DFT results

crystal, space group, method, result
CoAl₂, "P-62m, No. 189", HSE, volume of the unit cell 114.1 Å³; number of formula units Z 3
SrCa₃Hg₂Ge₂, "P-4m2, No. 115", SCAN, cell volume V 207.7 Å³; number of formula units Z 1
Sr3Hg2H4, I4/mmm, r²SCAN, cell volume (18 atoms) 368.3 Å³
In₄S₅Se, "C2, No. 5", SevenNet-l3i5 (machine-learned potential), unit cell volume (20 atoms) 470.7 Å³
Ti₂CuZnSi₂, "Pmn2₁, No. 31", r²SCAN, unit-cell volume (Z = 2) 168.2 Å³
AgAl5, P1, GGA-PBEsol, unit cell volume 98.57 Å³; number of formula units Z 1; volume per atom 16.43 Å³
Pb₅SnTe₆, "C2/m, No. 12", WC, volume of the unit cell 802.9 Å³; number of atoms in the cell 24
Y₂Sc₂HfZrO₁₀, "Cm, No. 8", r²SCAN, unit cell volume (32 atoms) 464.4 Å³
Sn₃SSeTe, "Cm, No. 8", HSE, unit-cell volume 344.3 Å³; number of atoms in the cell 12
Li₈SiO₆, "P6₃cm, No. 185", r²SCAN, cell volume V 265.8 Å³; number of formula units Z 2; volume per atom 8.860 Å³
RbLaAlF₇, "P2₁, No. 4", r2SCANh, volume of the unit cell 293.4 Å³; number of formula units Z 2
Sc₆HfZrCu₄, "I4/mmm, No. 139", r²SCAN, volume of the unit cell 459.0 Å³; number of formula units Z 2